1. metavariscite AlPO4·2H2O: r2SCAN meta-GGA vibrational entropy (50 K) 6 J/(mol K), vibrational entropy (100 K) 25 J/(mol K), vibrational entropy (200 K) 78 J/(mol K), vibrational entropy (298 K) 131 J/(mol K), vibrational entropy (600 K) 264 J/(mol K), vibrational entropy (1000 K) 384 J/(mol K); vs lab value: AlPO4(H2O)2 (variscite, Pbca): standard entropy 134.5 J/(mol K) (298 K)
2. Ca2YSbO6 (Pc): r2SCAN meta-GGA vibrational entropy (50 K) 12 J/(mol K), vibrational entropy (100 K) 48 J/(mol K), vibrational entropy (200 K) 129 J/(mol K), vibrational entropy (298 K) 200 J/(mol K), vibrational entropy (600 K) 352 J/(mol K), vibrational entropy (1000 K) 474 J/(mol K)
3. ordered TiGe0.75Si0.25 (No. 11): r2SCAN meta-GGA vibrational entropy (50 K) 2.4 J/(mol K), vibrational entropy (100 K) 12.0 J/(mol K), vibrational entropy (200 K) 34.0 J/(mol K), vibrational entropy (298 K) 51.0 J/(mol K), vibrational entropy (600 K) 83.8 J/(mol K), vibrational entropy (1000 K) 108.8 J/(mol K)
4. Gd3AlC (Pm-3m): r2SCAN meta-GGA vibrational entropy (50 K) 29.0 J/(mol K), vibrational entropy (100 K) 74.0 J/(mol K), vibrational entropy (200 K) 140.0 J/(mol K), vibrational entropy (298 K) 184.5 J/(mol K), vibrational entropy (600 K) 268.0 J/(mol K), vibrational entropy (1000 K) 331.0 J/(mol K)
5. NH4Gd(C2O4)2·H2O (No. 13): r2SCAN+rVV10 vibrational entropy (50 K) 27 J/(mol K), vibrational entropy (100 K) 86 J/(mol K), vibrational entropy (200 K) 202 J/(mol K), vibrational entropy (298 K) 298 J/(mol K), vibrational entropy (600 K) 521 J/(mol K), vibrational entropy (1000 K) 727 J/(mol K)
6. Y2ZnO4 (No. 12): r2SCAN meta-GGA vibrational entropy (50 K) 11.2 J/(mol K), vibrational entropy (100 K) 39.9 J/(mol K), vibrational entropy (200 K) 102.2 J/(mol K), vibrational entropy (298 K) 153.3 J/(mol K), vibrational entropy (600 K) 261.8 J/(mol K), vibrational entropy (1000 K) 347.9 J/(mol K)
7. C6H8N2 (No. 14): r2SCAN+rVV10 vibrational entropy (50 K) 19 J/(mol K), vibrational entropy (100 K) 51 J/(mol K), vibrational entropy (200 K) 106 J/(mol K), vibrational entropy (298 K) 152 J/(mol K), vibrational entropy (600 K) 280 J/(mol K), vibrational entropy (1000 K) 418 J/(mol K)
8. HfSe3 (P21/m): r2SCAN+rVV10 vibrational entropy (50 K) 19.6 J/(mol K), vibrational entropy (100 K) 56.4 J/(mol K), vibrational entropy (200 K) 112.8 J/(mol K), vibrational entropy (298 K) 149.6 J/(mol K), vibrational entropy (600 K) 217.6 J/(mol K), vibrational entropy (1000 K) 268.4 J/(mol K)
9. Ag3NSeO3 (R3c): r2SCAN meta-GGA vibrational entropy (50 K) 49.6 J/(mol K), vibrational entropy (100 K) 107.2 J/(mol K), vibrational entropy (200 K) 189.6 J/(mol K), vibrational entropy (298 K) 249.6 J/(mol K), vibrational entropy (600 K) 372.8 J/(mol K), vibrational entropy (1000 K) 470.4 J/(mol K)
10. Ba2InAlTe5 (No. 36): r2SCAN+rVV10 vibrational entropy (50 K) 86.4 J/(mol K), vibrational entropy (100 K) 192.6 J/(mol K), vibrational entropy (200 K) 329.4 J/(mol K), vibrational entropy (298 K) 414.9 J/(mol K), vibrational entropy (600 K) 568.8 J/(mol K), vibrational entropy (1000 K) 683.1 J/(mol K)
11. Pt3In7 (No. 229): r2SCAN meta-GGA vibrational entropy (50 K) 72 J/(mol K), vibrational entropy (100 K) 188 J/(mol K), vibrational entropy (200 K) 342 J/(mol K), vibrational entropy (298 K) 438 J/(mol K), vibrational entropy (600 K) 610 J/(mol K), vibrational entropy (1000 K) 737 J/(mol K)
12. Fe3Ge2O8 (P21/c): r2SCAN+U vibrational entropy (50 K) 9 J/(mol K), vibrational entropy (100 K) 47 J/(mol K), vibrational entropy (200 K) 143 J/(mol K), vibrational entropy (298 K) 229 J/(mol K), vibrational entropy (600 K) 420 J/(mol K), vibrational entropy (1000 K) 576 J/(mol K)
13. Re2O5(SO4)2 (No. 32): r2SCAN+rVV10 vibrational entropy (50 K) 37 J/(mol K), vibrational entropy (100 K) 94 J/(mol K), vibrational entropy (200 K) 209 J/(mol K), vibrational entropy (298 K) 308 J/(mol K), vibrational entropy (600 K) 532 J/(mol K), vibrational entropy (1000 K) 728 J/(mol K)
14. Sr2HoNbO6 (No. 14): r2SCAN meta-GGA vibrational entropy (50 K) 19 J/(mol K), vibrational entropy (100 K) 68 J/(mol K), vibrational entropy (200 K) 163 J/(mol K), vibrational entropy (298 K) 238 J/(mol K), vibrational entropy (600 K) 394 J/(mol K), vibrational entropy (1000 K) 517 J/(mol K)
15. LiSrN (No. 131): r2SCAN meta-GGA vibrational entropy (50 K) 5.4 J/(mol K), vibrational entropy (100 K) 18.9 J/(mol K), vibrational entropy (200 K) 47.1 J/(mol K), vibrational entropy (298 K) 69.9 J/(mol K), vibrational entropy (600 K) 117.0 J/(mol K), vibrational entropy (1000 K) 154.2 J/(mol K)
16. Mn2(PO4)Cl (No. 33): r2SCAN+U vibrational entropy (50 K) 14.4 J/(mol K), vibrational entropy (100 K) 51.2 J/(mol K), vibrational entropy (200 K) 120.0 J/(mol K), vibrational entropy (298 K) 173.6 J/(mol K), vibrational entropy (600 K) 288.8 J/(mol K), vibrational entropy (1000 K) 384.0 J/(mol K)
17. Rb2KNi2F7 (No. 139): r2SCAN+U vibrational entropy (50 K) 28 J/(mol K), vibrational entropy (100 K) 103 J/(mol K), vibrational entropy (200 K) 242 J/(mol K), vibrational entropy (298 K) 343 J/(mol K), vibrational entropy (600 K) 541 J/(mol K), vibrational entropy (1000 K) 691 J/(mol K)
18. Li2CrCl4 (C2/c): r2SCAN+U vibrational entropy (50 K) 21.0 J/(mol K), vibrational entropy (100 K) 69.3 J/(mol K), vibrational entropy (200 K) 154.7 J/(mol K), vibrational entropy (298 K) 216.3 J/(mol K), vibrational entropy (600 K) 332.5 J/(mol K), vibrational entropy (1000 K) 420.7 J/(mol K)
19. CsSCN (No. 62): r2SCAN+rVV10 vibrational entropy (50 K) 29.6 J/(mol K), vibrational entropy (100 K) 64.0 J/(mol K), vibrational entropy (200 K) 108.4 J/(mol K), vibrational entropy (298 K) 138.4 J/(mol K), vibrational entropy (600 K) 197.2 J/(mol K), vibrational entropy (1000 K) 244.0 J/(mol K)
20. HfTiO4 (P-1): r2SCAN meta-GGA vibrational entropy (50 K) 6.0 J/(mol K), vibrational entropy (100 K) 23.4 J/(mol K), vibrational entropy (200 K) 66.6 J/(mol K), vibrational entropy (298 K) 105.6 J/(mol K), vibrational entropy (600 K) 193.8 J/(mol K), vibrational entropy (1000 K) 266.4 J/(mol K)
21. CaSc2O4 (Cmcm): r2SCAN meta-GGA vibrational entropy (50 K) 3.5 J/(mol K), vibrational entropy (100 K) 20.3 J/(mol K), vibrational entropy (200 K) 72.1 J/(mol K), vibrational entropy (298 K) 121.1 J/(mol K), vibrational entropy (600 K) 227.5 J/(mol K), vibrational entropy (1000 K) 312.9 J/(mol K)
22. Cs6K3AlSb4 (No. 194): r2SCAN+rVV10 vibrational entropy (50 K) 188 J/(mol K), vibrational entropy (100 K) 377 J/(mol K), vibrational entropy (200 K) 601 J/(mol K), vibrational entropy (298 K) 735 J/(mol K), vibrational entropy (600 K) 977 J/(mol K), vibrational entropy (1000 K) 1155 J/(mol K)
23. MgTe6O13 (R-3): r2SCAN meta-GGA vibrational entropy (50 K) 44 J/(mol K), vibrational entropy (100 K) 132 J/(mol K), vibrational entropy (200 K) 308 J/(mol K), vibrational entropy (298 K) 450 J/(mol K), vibrational entropy (600 K) 754 J/(mol K), vibrational entropy (1000 K) 996 J/(mol K)
24. Ba3MnSn2O9 (No. 164): r2SCAN+U vibrational entropy (50 K) 20 J/(mol K), vibrational entropy (100 K) 84 J/(mol K), vibrational entropy (200 K) 224 J/(mol K), vibrational entropy (298 K) 338 J/(mol K), vibrational entropy (600 K) 573 J/(mol K), vibrational entropy (1000 K) 758 J/(mol K)